DFT results

crystal	space group	case	theory	calculated energy gap between occupied and unoccupied states [eV]
Ca2O8Ru3	No. 1	fluorine-on-oxygen substitution (F_{O}) (site 7 of 8), 1 of 16 replaced	r2SCAN+rVV10	0.126